Calculated properties

Ta2CrFe (space group Fm-3m), +2% biaxial strain in the (001) plane | HSE06 | frequency of the lowest Γ-point optical mode (negative values denote imaginary frequencies) 157.2 1/cm